2H-MoSeS [P63mc], interstitial S, in the growth that favours it most by r2SCAN+rVV10 with HSE06 band edges (remark: further charges may be stable) → formation energy with the Fermi level at midgap 3.45 eV
thortveitite (Sc<sub>2</sub>Si<sub>2</sub>O<sub>7</sub>), (100)-plane biaxial strain: -1.5% by r2SCAN → calculated bandgap 5.01 eV
Ba<sub>4</sub>LuRe<sub>2</sub>O<sub>12</sub> [R-3m] by r2SCAN → enthalpy of formation -2.79 eV atom⁻¹
NaZnGaBr<sub>4</sub> [P2<sub>1</sub>/m] by r2SCAN+rVV10 → enthalpy of formation -1.06 eV atom⁻¹
Mn<sub>2</sub>WAl [Fm-3m] by r2SCAN → bare plasma frequency ω<sub>pl</sub> 3.32 eV, root mean square (RMS) electron velocity on the Fermi surface 3.96 ×10⁵ m/s, resistivity–mean free path product (ρλ) 18.6 ×10⁻¹⁶ Ω m², spin polarization of the current 43 %
sulvanite-type Cu3TaSe4 [P-43m] by r2SCAN+rVV10 → density ρ 6.45 g/cm3, decomposition energy (negative if stable) -67 meV/atom, cohesive energy per atom 4.51 eV atom⁻¹
CaMg<sub>5</sub>Se<sub>6</sub> [C2/m] by r2SCAN → nearest-neighbour bond length d(Mg–Se) 2.67 Å, nearest-neighbour bond length d(Ca–Se) 2.87 Å
In<sub>0.75</sub>Ga<sub>0.25</sub>As<sub>0.875</sub>Sb<sub>0.125</sub>/Ga<sub>0.4375</sub>Al<sub>0.5625</sub>Sb, (001) orientation, at the in-plane lattice constant of GaSb by HSE06 with spin–orbit coupling → conduction band offset E<sub>c</sub>(Ga0.4375Al0.5625Sb) − E<sub>c</sub>(In0.75Ga0.25As0.875Sb0.125) 1.302 eV, valence band offset E<sub>v</sub>(In0.75Ga0.25As0.875Sb0.125) − E<sub>v</sub>(Ga0.4375Al0.5625Sb) -0.195 eV, calculated band gap of In<sub>0.75</sub>Ga<sub>0.25</sub>As<sub>0.875</sub>Sb<sub>0.125</sub> 0.125 eV, calculated band gap of Ga0.4375Al0.5625Sb 1.232 eV
MgAg(110) deposited on zinc fluoride (110) by r2SCAN+rVV10 with HSE06 band edges (remark: this method failed a lab check: a barrier's change between two metals on one substrate) → n-type Schottky barrier 0.835 eV, p-type Schottky barrier 5.32 eV
C<sub>9</sub>H<sub>4</sub>Cl<sub>3</sub>IO [P-1] by r2SCAN+rVV10 → stiffness matrix element C<sub>11</sub> 13.2 GPa, stiffness matrix element C<sub>12</sub> 7.3 GPa, stiffness matrix element C<sub>13</sub> 11.3 GPa, stiffness matrix element C<sub>22</sub> 19.6 GPa, stiffness matrix element C<sub>23</sub> 7.8 GPa, stiffness matrix element C<sub>33</sub> 20.7 GPa
HfAuAl [F-43m], (001)-plane biaxial strain: +1% by HSE06 → calculated bandgap 0.89 eV
WCd<sub>8</sub>Ge<sub>7</sub>P<sub>16</sub> [I-4] by r2SCANh → density ρ 4.83 g/cm3, decomposition energy (negative if stable) 64 meV/atom
ditantalum boride (101) deposited on niobium arsenide (001), fit 3 by r2SCAN+rVV10 → closest atomic contact across the interface 2.19 Å
PrMg<sub>12</sub> [I4/mmm] by r2SCAN → Pr 5d electron count per atom (filled states) 3.1, barycentre of the filled part of the Pr 5d band referenced to the Fermi energy -1.16 eV
Cd<sub>2</sub>SnGeP<sub>4</sub> [I-4] by GW (G0W0 from r2SCAN) → calculated minimum direct energy gap 1.37 eV, Z<sub>VBM</sub> 0.76, renormalisation factor Z at the conduction-band minimum 0.78, calculated E<sub>g</sub>^SOC 1.36 eV, calculated smallest direct gap including spin–orbit coupling (SOC) 1.36 eV
Y<sub>2</sub>Ni<sub>2</sub>O<sub>7</sub> [Fd-3m] by r2SCAN+U → high-frequency edge of the phonon DOS 663 cm^-1, highest zone-center longitudinal optical phonon frequency 637 cm^-1, arithmetic mean of the phonon frequencies 390 cm^-1, Debye temperature Θ<sub>D</sub> based on the mean phonon frequency ⟨ω⟩ 749 K, widest gap in the phonon density of states 25 cm^-1, zero-point vibrational energy (ZPVE) 72.6 meV/atom
YTaRh2Sb2 [Pmn21] by r2SCAN → density of states effective mass for electrons 1.6 m_e, effective density of states in the conduction band at 300 K 4.9e+19 cm⁻³, energy difference between the first and second conduction bands 0.00 eV, hole mass 0.71 m_e, m<sub>h</sub>* (DOS) 1.3 m_e, effective DOS N<sub>v</sub> (T = 300 K) 3.6e+19 cm⁻³
cubic K<sub>2</sub>PtBr<sub>6</sub> [Fm-3m] by r2SCAN+rVV10 → energy separation between the two highest valence bands 0.00 eV
PtNi5 [P-6m2], -0.75% biaxial strain in the (0001) plane by MEAM (force field) → strain energy 1.792 meV/atom, average of the two in-plane principal stresses (tension taken as positive) -3.298 GPa
Ca<sub>3</sub>MoO<sub>6</sub> [R-3] by r2SCAN → electron-phonon contribution to the band gap temperature coefficient at 300 K (fixed lattice) -0.72 meV/K, explicit (electron-phonon) part of the zero-point shift of E<sub>g</sub> -677 meV, constant-volume vibrational band-gap renormalisation at 300 K -787 meV
InGaZnO<sub>4</sub> [P2/m], Zn–Hf complex (Zn<sub>Ga</sub>–Hf<sub>In</sub>), alloy in an ordered configuration by HSE06 (remark: shallow levels aren't counted) → highest stable charge state q<sub>max</sub> 1 e, lowest stable charge state q<sub>min</sub> 0 e
NaBr·2H<sub>2</sub>O [P2<sub>1</sub>/c] by r2SCAN+rVV10 → avg. Bader vol. (Na) 8.6 Å^3, avg. Bader vol. (O) 19.9 Å^3, avg. Bader vol. (H) 2.5 Å^3, avg. Bader vol. (Br) 41.3 Å^3
Ta4AlC3 [P63/mmc] by TPSS → density of states N(E) averaged over approximately E<sub>F</sub> ± 0.4 eV 0.303 states/eV per atom
BiO(NO<sub>3</sub>) [Aem2] by r2SCAN+rVV10 and r2SCAN → Fröhlich polaron constant α of conduction electrons 3.29, electron polaron binding energy E<sub>p</sub> 163 meV, electron-polaron mass m<sub>pol</sub> 2.1 m_e, effective LO phonon energy ħω_LO 48 meV